{"formula": "ErAu2", "sg": "I4/mmm", "xc": "B3LYP", "volume of the unit cell (6 atoms) [Å³]": 128.8, "volume per atom [Å³]": 21.46}
{"formula": "tetragonal Cs2AlH4F", "sg": "#123", "xc": "SevenNet-l3i5 (machine-learned potential)", "conventional cell volume [Å³]": 171.7, "number of atoms in the cell": 8}
{"formula": "rhombohedral Ca7MgZr8(BO3)16", "sg": "#148", "xc": "PBE0", "cell volume (hexagonal axes) [Å³]": 2683, "number of atoms in the cell": 240, "volume per atom [Å³]": 11.18}
{"formula": "cubic KAlO2", "xc": "DFT (r2SCAN)", "volume of the unit cell (Z = 8) [Å³]": 509.1}
{"formula": "orthorhombic Cs3Pt", "sg": "#62", "xc": "DFT (r2SCAN)", "unit cell volume [Å³]": 838.6, "number of atoms in the cell": 16}
{"formula": "tetragonal AgO", "sg": "#133", "xc": "DFT (r2SCAN)", "volume of the unit cell [Å³]": 223.0, "number of atoms in the cell": 16, "volume per atom [Å³]": 13.94}
{"formula": "orthorhombic Er3SbTe2", "sg": "#71", "xc": "DFT (r2SCAN)", "unit cell volume (12 atoms) [Å³]": 341.5}
{"formula": "monoclinic Sb2Te3", "sg": "#11", "xc": "r²SCAN+D3(BJ)", "cell volume [Å³]": 347.4, "number of atoms in the cell": 10}
{"formula": "trigonal InAl2N2As", "sg": "#156", "xc": "PET-OMAD-S (machine-learned potential)", "cell volume V (Z = 2) [Å³]": 179.3}
{"formula": "Li2FeF4", "sg": "C2", "xc": "r²SCAN+U", "unit cell volume (Z = 16) [Å³]": 1208}
{"formula": "tetragonal Zr5NiPt2", "sg": "#115", "xc": "DFT (PBEsol)", "unit cell volume (Z = 1) [Å³]": 145.9, "volume per atom [Å³]": 18.23}
{"formula": "monoclinic Mn2SnSe4", "sg": "#12", "xc": "DFT (r2SCAN)", "conventional cell volume (14 atoms) [Å³]": 346.5}
{"formula": "6H-perovskite Ba3LuIr2O9", "xc": "DFT (r2SCAN)", "unit cell volume [Å³]": 428.4, "number of formula units Z": 2, "volume per atom [Å³]": 14.28}
{"formula": "cubic BaSrInVO6", "sg": "#216", "xc": "DFT (PBEsol)", "unit cell volume [Å³]": 514.0, "number of formula units Z": 4}
{"formula": "Hf3Nb2B6", "sg": "Cmmm", "xc": "DFT (r2SCAN)", "volume of the unit cell (Z = 2) [Å³]": 253.2}
{"formula": "2H delafossite CuAlO2", "xc": "MACE-MPA-0 (machine-learned potential)", "cell volume V (Z = 2) [Å³]": 82.54}
{"formula": "fcc Ca", "sg": "Fm-3m", "xc": "PW91", "cell volume V (4 atoms) [Å³]": 167.4, "volume per atom [Å³]": 41.86}
{"formula": "tetragonal Cs2K3LiO2Te", "sg": "#115", "xc": "DFT (r2SCAN)", "volume of the unit cell [Å³]": 295.3, "number of atoms in the cell": 9}
{"formula": "phenacite-type Ge3N4", "xc": "WC", "volume of the conventional unit cell (14 atoms) [Å³]": 177.2}
{"formula": "tetragonal Ti4WCo3", "sg": "#123", "xc": "DFT (PBEsol)", "volume of the unit cell [Å³]": 107.2, "number of atoms in the cell": 8}
{"formula": "tetragonal CuTaAl6", "sg": "#123", "xc": "EAM (force field)", "volume of the conventional unit cell (Z = 1) [Å³]": 128.2}
{"formula": "B2 RuAl", "sg": "#221", "xc": "DFT (PBE)", "volume of the conventional unit cell [Å³]": 27.10, "number of atoms in the cell": 2}
{"formula": "trigonal Cr5NiTe6", "sg": "#164", "xc": "PET-OMat-S (machine-learned potential)", "cell volume V (Z = 1) [Å³]": 266.4, "volume per atom [Å³]": 22.20}
{"formula": "hexagonal LaZnTl", "sg": "#194", "xc": "DFT (r2SCAN)", "cell volume [Å³]": 157.4, "number of formula units Z": 2, "volume per atom [Å³]": 26.24}
{"formula": "triclinic MnCdZn14Ge16As24P8", "sg": "#1", "xc": "DFT (r2SCAN)", "unit cell volume [Å³]": 1412, "number of atoms in the cell": 64, "volume per atom [Å³]": 22.07}
{"formula": "tetragonal Mg2Y3Ag", "sg": "#123", "xc": "DFT (PBEsol)", "unit cell volume [Å³]": 151.1, "number of atoms in the cell": 6}
{"formula": "trigonal CrTiSiC3", "sg": "#156", "xc": "DFT (r2SCAN)", "cell volume V (Z = 1) [Å³]": 69.25}
{"formula": "cubic Dy2Zr2O7", "sg": "#227", "xc": "DFT (r2SCAN)", "volume of the conventional unit cell [Å³]": 1152, "number of atoms in the cell": 88}
{"formula": "trigonal Hf6PdSn", "sg": "#143", "xc": "PET-OMAD-S (machine-learned potential)", "cell volume V [Å³]": 485.4, "number of formula units Z": 3, "volume per atom [Å³]": 20.23}
{"formula": "trigonal TiMoTaC3", "sg": "#156", "xc": "vdW-DF3-opt2", "unit cell volume (6 atoms) [Å³]": 62.81}
{"formula": "rock-salt HfN", "sg": "Fm-3m", "xc": "DFT (PBEsol)", "conventional cell volume [Å³]": 90.93, "number of formula units Z": 4}
{"formula": "orthorhombic HgIrO3", "sg": "#63", "xc": "DFT (PBE)", "unit cell volume (Z = 4) [Å³]": 269.7, "volume per atom [Å³]": 13.49}